Computed values

## Li6GeI8 (Fm-3m)
r²SCAN + spin-orbit coupling results
r2SCAN gap with the coupling: 2.81 eV